Calculated properties

According to r2SCAN+rVV10, GdSb$_{17}$As$_{6}$S$_{36}$ (P1) has a volume of the conventional unit cell of 1460 Å³ and a number of atoms in the cell of 60. At the PBE+U level, ZrNbSr$_{2}$O$_{6}$ (P4/mmm) shows a volume of the conventional unit cell of 139.7 Å³ and a number of atoms in the cell of 10.